Computed values

Calculations on trigonal PtSr2Zn6 in P-3m1 with r²SCAN yield a CIELAB lightness L* of 87, an a* value of -2, a CIELAB b* of 4 and a chroma C* of 4.

Calculations on rhombohedral AgAu8Zn6 in R-3 with PBEsol yield a cell volume per atom of 16.8 Å^3/atom.